With DFT (PBEsol), we obtain for MgPo (F-43m, #216) a bulk modulus K of 31 GPa.
With r2SCAN+rVV10, we obtain for As2Te2S (R-3m, #166) a bulk modulus K of 37 GPa.
Calculations on AgPdF6 (P-1, #2) with r2SCAN meta-GGA yield a bulk modulus K of 37 GPa.
With r2SCAN meta-GGA, we obtain for Pt7Ag (Fm-3m, #225) a bulk modulus K of 249 GPa.
Calculations on Mg3Ru2PtSn3 (P-62m) with r2SCAN meta-GGA yield a bulk modulus K of 117 GPa.
Calculations on LaPd5Sn2 (I4/mmm, #139) with PET-OMAD-S (machine-learned potential) yield a bulk modulus K of 123 GPa.
Calculations on VZn5Pt3 (Imm2) with MACE-MPA-0 (machine-learned potential) yield a bulk modulus K of 146 GPa.
Calculations on pyrochlore-type Sc2Si2O7 with r2SCAN meta-GGA yield a bulk modulus K of 267 GPa.
With r2SCAN+rVV10, we obtain for Hf2Ti3Ge4 (Pnma, #62) a bulk modulus K of 149 GPa.
With r2SCAN meta-GGA, we obtain for Mo2Ni3Si (P63/mmc, #194) a bulk modulus K of 261 GPa.
With r2SCAN meta-GGA, we obtain for Ca3Pd2Ga2 (Pbcm, #57) a bulk modulus K of 59 GPa.
Calculations on CrTi2S4 (C2/m, #12) with r2SCAN meta-GGA yield a bulk modulus K of 76 GPa.
Calculations on Ti3Co4Zn (R-3m, #166) with r2SCAN meta-GGA yield a bulk modulus K of 167 GPa.
With MS2, we obtain for tetragonal GeO2 a bulk modulus K of 240 GPa. In the lab, it shows a bulk modulus of 265 GPa (rutile type, K' fixed at 4, high-pressure X-ray diffraction).
Calculations on V4Mn3Co (Pmmm, #47) with r2SCAN meta-GGA yield a bulk modulus K of 95 GPa.
Calculations on Cd6BeS7 (R3m, #160) with PET-MAD-S 1.6 (machine-learned potential) yield a bulk modulus K of 62 GPa.
With r2SCAN+U, we obtain for Ca3Co(SeO3)4 (I41/a) a bulk modulus K of 51 GPa.
With r2SCAN meta-GGA, we obtain for Sc3PtAu2 (P4/mmm, #123) a bulk modulus K of 127 GPa.
With r2SCAN meta-GGA, we obtain for TbIr3B2 (P6/mmm, #191) a bulk modulus K of 265 GPa.
With r2SCAN meta-GGA, we obtain for irarsite (IrAsS) (P213, #198) a bulk modulus K of 182 GPa.
With DFT-LDA, we obtain for MgYScAl (F-43m, #216) a bulk modulus K of 66 GPa.
Calculations on rocksalt TmTe (Fm-3m, #225) (4f electrons treated as valence) with PBE+U yield a bulk modulus K of 37 GPa. Experiment gives it a bulk modulus of 46 GPa.
With r2SCAN meta-GGA, we obtain for VPd3S (Cc, #9) a bulk modulus K of 140 GPa.
With r2SCAN+U, we obtain for Cu5FeSc5CrO13 (P3m1) a bulk modulus K of 160 GPa.